Formula	Space group	System	Theory	Result
Ag4Ga7Zn	P-3m1	-	r2SCAN	rigidity modulus 19.0 GPa; modulus of elasticity 52.7 GPa; Poisson's ratio σ 0.39; mass density 8.04 g/cm^3; B 78.3 GPa; universal anisotropic index 4.7
As3Hf8PPd4	Cm	-	PET-OMat-S (machine-learned potential)	modulus of rigidity (Hill average) 48.16 GPa; E_VRH 129.5 GPa; Poisson's ratio from the Hill-averaged bulk and shear moduli 0.344; longitudinal acoustic velocity (polycrystalline average) 4.145 km s⁻¹; polycrystalline shear wave velocity 2.019 km s⁻¹; Debye temperature (elastic) 255.2 K
MgSnSr	Pnma	(100)-oriented surface	r2SCAN	surface energy 0.7 J/m²
PdS2Sr	Cmcm	-	r2SCAN	formation energy -1.4 eV atom⁻¹
OSiY3	Pnma	-	r2SCAN	elastic constant C11 143 GPa; elastic constant C12 64.3 GPa; elastic constant C13 45.9 GPa; elastic constant C22 169 GPa; elastic constant C23 56.5 GPa; elastic constant C33 155 GPa
CuInPt2	I4/mmm	-	SevenNet-l3i5 (machine-learned potential)	mean atomic volume 16 Å³ per atom
C12H16O5	P-1	-	r2SCAN+rVV10	VB1–VB2 splitting 0.33 eV
C12H12EuNaO12	C222_1	-	r2SCAN+rVV10	principal component of the electric field gradient at the sodium site -0.69 ×10²¹ V/m²; EFG asymmetry (Na) 0.06; absolute value of the nuclear quadrupole coupling constant of sodium 1.74 MHz; highest Na NQR frequency 0.869 MHz